Computed values

compound; symmetry; theory; gravimetric O2 uptake in the first step [%]
Hg2GeS4; #82; r²SCAN+rVV10; 5.3
Ag3Cu2Au3S4; R-3m; DFT (r2SCAN); 10.9